K2CN2 (space group C2/m) was studied in BSE on r2SCAN, where its C K-edge XLD equals 19.30 Mb and its E_CBM − E_peak for the first C K-edge XANES peak (BSE) equals 3.3 eV.